First-principles data

| Compound | Symmetry | Method | Interband contribution to ε_2 at 3 eV | Interband contribution to ε_2 at 5 eV |
|---|---|---|---|---|
| YMgRh₂ | No. 123 | DFT (r2SCAN) | 8.2 | 8.3 |
| Ba₂In₂Bi₅ | No. 123 | r2SCAN+rVV10 | 10 | 4.9 |